DFT results

r2SCAN meta-GGA predicts that Ho2ZnS4 (Pnma) has a B0 of 73 GPa. DFT (PBEsol) predicts that YAu2Ge2 (I4/mmm) has a B0 of 109 GPa. r2SCAN+rVV10 gives hexagonal BaBr2 (P-62m) a B0 of 33 GPa. Measurements on BaBr2 (Pnma) find a bulk modulus of 38.6 GPa. r2SCAN+rVV10 predicts that C14H24N6Rb2 (P-1) has a B0 of 16 GPa. DFT (PBEsol) gives Hf5Pt4Au (P4/mmm) (keeping the Ti5Pt4Au lattice) a B0 of 335 GPa. r2SCAN meta-GGA gives LuAu2 (I4/mmm) a B0 of 121 GPa. MACE-MPA-0 (machine-learned potential) gives CsAlS2 (C2/c) a B0 of 14 GPa. r2SCAN meta-GGA predicts that Sr2AlVO6 (Fm-3m) has a B0 of 191 GPa. DFT (PBEsol) gives Pt7Ge (Fm-3m) a B0 of 261 GPa. r2SCAN+U predicts that double perovskite Sr2CuTeO6 has a B0 of 134 GPa. r2SCAN meta-GGA gives Sc2GeS (R-3m) a B0 of 85 GPa. SevenNet-l3i5 (machine-learned potential) gives BaSrF4 (P4/mmm) a B0 of 63 GPa. r2SCAN+rVV10 predicts that C14H9ClN2 (P21) has a B0 of 14 GPa. DFT (PBEsol) gives Mn2RhPb (I-4m2) a B0 of 128 GPa. MACE-MPA-0 (machine-learned potential) gives K7CuO4 (Imm2) (remark: doubtful: it relaxed to a cell whose proportions differ from the given one's by over 8%) a B0 of 18 GPa. r2SCAN meta-GGA predicts that RbCl (R3m) has a B0 of 17 GPa. Experimentally, RbCl (rocksalt, Fm-3m) has a bulk modulus of 15.6 GPa (293 K).